r²SCAN run on Fe3SiTi2 [No. 194] finished: total magnetic moment per atom = 0.7 μB per atom
HSE06 with spin–orbit coupling run on Cd4SeTe3 [No. 25], holes finished: thermopower at 900 K for a doping level of 1e+18 cm⁻³ = 622 μV/K, thermopower at 900 K for a doping level of 1e+19 cm⁻³ = 426 μV/K, thermopower at 900 K for a doping level of 1e+20 cm⁻³ = 237 μV/K, thermopower at 900 K for a doping level of 1e+21 cm⁻³ = 82 μV/K